DFT results

crystal	symmetry	functional	superconducting gap Δ [meV]	relative variation of the superconducting energy gap Δ [%]	London penetration length [nm]	coherence length ξ [nm]	Sommerfeld constant γ including the electron-phonon factor (1 + λ) [mJ/(K² mol of formula units)]	total density of states at E_F (spin up + spin down) [per eV per atom]
lanthanum palladium silicide La3Pd4Si4	Immm	r²SCAN	0.64	48	74	70	32	0.71